ordered Cd<sub>0.5</sub>Zn<sub>0.5</sub>F<sub>2</sub> (space group I4<sub>1</sub>/a) by r2SCAN => volume of the unit cell 296.4 Å³, number of atoms in the cell 24, volume per atom 12.35 Å³
Ta4Ru3Al (space group P4/mmm) by PET-OMAD-S (machine-learned potential) => volume of the unit cell (8 atoms) 126.1 Å³, volume per atom 15.76 Å³
As4 Mn1 S7 (space group C2/m) by r²SCAN+rVV10 => volume of the unit cell 499.9 Å³, number of atoms in the cell 24
Cd1 Cl1 F1 (space group Imma) by r2SCAN => volume of the unit cell 256.3 Å³, number of formula units Z 4, volume per atom 21.36 Å³
potassium lutetium sulfide (space group R-3m) by rSCAN => volume of the unit cell (hexagonal axes, 12 atoms) 294.6 Å³
SrGa2 (space group P6/mmm) by PBEsol => volume of the unit cell (3 atoms) 75.95 Å³, volume per atom 25.32 Å³
perovskite lanthanum rhodium oxide by r²SCAN+D4 => volume of the unit cell (20 atoms) 248.8 Å³
Ba3 Fe1 O5 (space group Pnma) by r²SCAN+U => volume of the unit cell 647.6 Å³, number of formula units Z 4
MnAl4 (space group Im-3m) by LDA => volume of the unit cell (10 atoms) 169.1 Å³, volume per atom 16.91 Å³
SrSn3Se4 (space group Pm-3m) by r²SCAN+rVV10 => volume of the unit cell (Z = 1) 222.1 Å³
inverse perovskite Ti<sub>3</sub>InN by HSE06 => volume of the unit cell (5 atoms) 72.12 Å³
In1 Li1 Ti1 Zr1 (space group P4mm) by PBEsol => volume of the unit cell 73.22 Å³, number of formula units Z 1, volume per atom 18.31 Å³
BaSc2SnO6 (space group R32) by PBEsol => volume of the unit cell (hexagonal axes) 398.2 Å³, number of atoms in the cell 30, volume per atom 13.27 Å³
La3 O6 Y1 (space group Cm) by r2SCAN => volume of the unit cell (20 atoms) 313.6 Å³, volume per atom 15.68 Å³
Ge1 Nb4 Se8 (space group F-43m) by PET-OMat-S (machine-learned potential) => volume of the unit cell (Z = 4) 1193 Å³
Ti<sub>3</sub>GaC<sub>2</sub> MAX phase by LDA => volume of the unit cell (Z = 2) 142.9 Å³, volume per atom 11.91 Å³